According to PBEsol+SOC, Fe2ZnSi (iron zinc silicide) (space group No. 123) (+3% uniaxial strain along [001]) has a density of states N(E) averaged over approximately E_F ± 0.2 eV of 0.942 states/eV per atom, a maximum site-projected spin moment of 0.725 μB and a maximum absolute m_orb over all atomic sites of 0.032 μB.
According to r²SCAN+U, CaTiW(PO4)3 (space group Cc) (remark: without LO-TO splitting) has a highest phonon wavenumber at q = 0 (without LO–TO splitting) of 1225 cm^-1.
According to a dielectric-dependent hybrid + spin-orbit coupling, the Sr0.5Ba0.5HfO3/SrHfO3 interface grown on SrHfO3(001) (remark: this method failed a lab check: barrier for electrons) has a conduction band offset (SrHfO3 relative to Sr0.5Ba0.5HfO3) of 0.375 eV.
At the r²SCAN+rVV10 level, Ag4Ge2Te5 (space group No. 166) shows an electronic density of states N(E_F) with SO coupling of 0.42 per eV per atom.
At the HSE06 level, Li6UO6 (lithium uranium oxide) (space group No. 166) shows a computed band gap E_g of 4.06 eV.
At the r2SCAN level, V4Si (space group P-4m2) (remark: the magnetic order is undecided) shows a largest atomic magnetic moment of 0.20 μB, a magnetisation μ_0M of 0.09 T, a Fermi-level spin polarization magnitude of 18 % and a ferromagnetic stabilization energy relative to the lowest competing magnetic order of 1 meV per magnetic atom.
According to r²SCAN+rVV10, Na3OsCl8 (space group C222) has a net spin moment of 0.00 μ_B/atom.
According to HSE06 + spin-orbit coupling, conduction electrons in Ba2OBr2 (space group No. 72) has a maximum S²σ/τ at 300 K of 3.8 ×10¹⁰ W/(m K² s), a maximum S²σ/τ at 600 K of 13 ×10¹⁰ W/(m K² s) and a maximum S²σ/τ at 900 K of 24 ×10¹⁰ W/(m K² s).
According to HSE06, NaIn2UCl6 (space group R3) has a largest unsigned sphere-projected magnetic moment among uranium sites of 2.71 μB.
At the r2SCAN level, Hf5In2Al intermetallic (space group No. 139) shows a Hf 5d contribution to N(E_F) in states per eV per Hf atom of 0.96, an In 5s contribution to N(E_F) in states per eV per In atom of 0.029, an In 5p contribution to N(E_F) in states per eV per In atom of 0.37 and an Al 3p contribution to N(E_F) in states per eV per Al atom of 0.40.
According to r2SCAN, HfFeCo2B (hafnium iron cobalt boride) (space group No. 123) has a real part of the dielectric function at 633 nm of 12 and an imaginary part of the dielectric function at 633 nm of 21.
At the r²SCAN+D3(BJ)-ATM level, Ba2ZrTiO6 (space group Fm-3m) shows a lowest ω_opt(Γ) (< 0 if imaginary) of 122.0 cm^-1, a mean electronic dielectric constant ε_∞ of 5.124, a n_∞ (orientational average) of 2.264 and a linear birefringence (e-ray index minus o-ray index) of 0.000.
According to HSE06 + spin-orbit coupling, valence-band holes in YAlS3 (yttrium aluminum sulfide) (space group No. 62) has a Seebeck coefficient at 600 K and a carrier concentration of 1e+18 cm⁻³ of 608 uV/K, a Seebeck coefficient at 600 K and a carrier concentration of 1e+19 cm⁻³ of 412 uV/K, a Seebeck coefficient at 600 K and a carrier concentration of 1e+20 cm⁻³ of 229 uV/K and a Seebeck coefficient at 600 K and a carrier concentration of 1e+21 cm⁻³ of 93 uV/K.
According to r²SCAN+rVV10, BeAsBr (space group No. 63) has an enthalpy of formation of -0.66 eV atom⁻¹.
At the r²SCAN+rVV10 level, C16H10ClNO2 (space group No. 2) shows a computed smallest valence-to-conduction band separation at the same k-point of 2.40 eV.
According to r2SCAN, Ge2Mg2SeS2Te (space group No. 8) has an optical absorption threshold at 10 per micron of 1.874 eV, a reflectivity at 589 nm of 45.77 %, an index of refraction at 589 nm of 4.884, an extinction coefficient at 589 nm of 1.185, an index of refraction at 193 nm of 1.683 and an extinction coefficient at 193 nm of 2.015.
According to r2SCAN, ScIr3 intermetallic (space group No. 139) has an unscreened plasma energy of the conduction electrons of 4.71 eV, a smallest principal Drude plasma energy ħω_p of 3.15 eV, an energy of the lowest-lying plasmon of 13.20 eV, a quasi-static Q_LSPR (−ε_1/ε_2) at 633 nm of 0.20, a total solar absorptance of an opaque surface of 34 % and a daylight transmittance of a 10 nm film of 16 %.
According to r²SCAN + spin-orbit coupling, conduction electrons in barite (BaSO4) has a Seebeck coefficient at 600 K and a carrier concentration of 1e+18 cm⁻³ of -497 uV/K, a Seebeck coefficient at 600 K and a carrier concentration of 1e+19 cm⁻³ of -302 uV/K, a Seebeck coefficient at 600 K and a carrier concentration of 1e+20 cm⁻³ of -132 uV/K and a Seebeck coefficient at 600 K and a carrier concentration of 1e+21 cm⁻³ of -76 uV/K.
At the r2SCAN level, the (010) surface of BaCaCdAs2 (space group Cmc21) (8.8 Å film) shows a CBM depth below vacuum of 1.67 eV.
At the r2SCAN level, BaCo2In9 intermetallic (space group No. 191) shows a ratio of absorption cross-section to particle volume for a small sphere suspended in water at wavelengths of 400 to 700 nm of 10 μm²/μm³ and a ratio of absorption cross-section to particle volume for a small sphere suspended in water at wavelengths of 700 to 1350 nm of 2.8 μm²/μm³.
At the r²SCAN+rVV10 level, CsDyZnSe3 (space group Cmcm) shows a G-modulus of 19.6 GPa, a modulus of elasticity of 48.2 GPa, a Poisson's coefficient ν of 0.23, a ρ_calc of 5.61 g/cc, a bulk modulus B of 28.2 GPa and a universal elastic anisotropy index of 1.1. In experiments on it, the density is 5.59 g/cm³ (orthorhombic, 153 K, X-ray density).
At the r²SCAN + spin-orbit coupling level, valence-band holes in HfZrO4 (hafnium zirconium oxide) (space group No. 125) shows a maximum S²σ/τ at 300 K of 60 ×10¹⁰ W/(m K² s), a maximum S²σ/τ at 600 K of 100 ×10¹⁰ W/(m K² s) and a maximum S²σ/τ at 900 K of 120 ×10¹⁰ W/(m K² s).
According to PBEsol, KLiCu2Br4 (potassium lithium copper bromide) (space group No. 23) has a lowest ω_opt(Γ) (< 0 if imaginary) of 28.68 cm^-1.
At the ωB97X level, LiTiRhPb (space group F-43m) shows an optical absorption threshold at 10 per micron of 5.704 eV, a reflectivity at 589 nm of 27.38 %, an index of refraction at 589 nm of 3.195, an extinction coefficient at 589 nm of 0.000, an index of refraction at 193 nm of 4.615 and an extinction coefficient at 193 nm of 3.599.
At the r2SCAN level, HoPtAl intermetallic (space group No. 62) shows a plasma energy ħω_p along a of 4.0 eV, a b-axis plasma energy of 4.0 eV and a c-axis plasma frequency of 2.9 eV.
At the r2SCAN level, ZrMn4Si2 (zirconium manganese silicide) (space group No. 136) shows a V_zz at the Zr nucleus of -2.92 ×10²¹ V/m², an EFG asymmetry parameter η at the Zr site of 0.17, an unsigned quadrupole coupling constant (QCC) of Zr of 12.4 MHz, a Zr NQR frequency ν_NQR (highest line) of 3.71 MHz, a V_zz at the Mn nucleus of -2.88 ×10²¹ V/m² and an EFG asymmetry parameter η at the Mn site of 0.20.
According to r²SCAN+rVV10, Eu(OH)2Br (space group No. 11) has a magnetisation μ_0M of 0.91 T and a spin polarization at the Fermi level of 74 %.
At the r2SCAN level, FeZn13 (space group C2/m) shows a Curie transition temperature of 338 K, a mean-field critical temperature of 433 K, a paramagnetic Curie temperature θ_p of 433 K and a magnon bandwidth W of 239 meV.
According to MACE-MPA-0 (machine-learned potential), Heusler FeCo2Ge (+1.6% uniaxial strain along [111], other dimensions held) has a lowest ω_opt(Γ) (< 0 if imaginary) of 175.1 cm^-1.
According to HSE06, the (116) Bi3O2S3 surface (space group No. 139) (top layer Bi2S, then Bi, from the bulk band edges) has a surface ionization potential of 4.80 eV.
According to r2SCAN, LiLaW2O8 (lithium lanthanum tungsten oxide) (space group No. 2) has a V_zz at the Li nucleus of -0.22 ×10²¹ V/m², an EFG asymmetry parameter η at the Li site of 0.76, an unsigned quadrupole coupling constant (QCC) of Li of 0.212 MHz, a Li NQR frequency ν_NQR (highest line) of 0.116 MHz, a V_zz at the La nucleus of 7.16 ×10²¹ V/m² and an EFG asymmetry parameter η at the La site of 0.55.
According to r²SCAN+rVV10, tetragonal HgCdTe2(100) [zincblende (110)] on trigonal CaMg2Sb2(10-11) has an ideal work of separation of 0.36 J/m^2, a shortest distance across the interface of 2.84 Å and an interface dipole potential of 0.47 eV.